Calculated properties

DFT (LDA) gives Pb2Zn2STe2Se [Pm] a unit cell volume (8 atoms) of 218.6 Å³.
PET-OMAD-S+D3(BJ) (machine-learned potential) gives Al₅P₂As₂Sb [#119] a unit cell volume of 446.7 Å³ and a number of formula units Z of 2.
PET-OMAD-S+D3(BJ) (machine-learned potential) predicts that NaAsSSe [#160] has a volume of the conventional unit cell (hexagonal axes) of 243.1 Å³ and a number of formula units Z of 3.
mBEEF predicts that Nb₂WSi₆ [#21] has a cell volume (Z = 2) of 249.0 Å³ and a volume per atom of 13.84 Å³.
r2SCAN+rVV10 gives Hg(HF)(OH)F [#4] a volume of the unit cell of 269.8 Å³ and a number of atoms in the cell of 24.
r2SCAN+rVV10 predicts that Si₂O₃F₂ [#43] has a unit cell volume of 791.3 Å³ and a number of formula units Z of 8.
DFT-PBEsol gives K₄Pt₂SeS₃ [#5] a unit cell volume of 486.7 Å³ and a number of atoms in the cell of 20.
DFT (LDA) gives Sn₄SSe₃ [#166] a volume of the conventional unit cell (hexagonal axes) of 600.6 Å³ and a number of atoms in the cell of 24.
PET-OMat-S (machine-learned potential) gives Pd₂AuCu [#123] a cell volume of 60.64 Å³ and a number of formula units Z of 1.
PBE+D3(BJ) gives V3WS8 [Imm2] a volume of the conventional unit cell of 400.3 Å³ and a number of atoms in the cell of 24.
vdW-DF3-opt2 gives K [Im-3m] a unit-cell volume (2 atoms) of 138.2 Å³.
DFT-r2SCAN gives KCO₂H [#63] a cell volume V (Z = 4) of 273.6 Å³.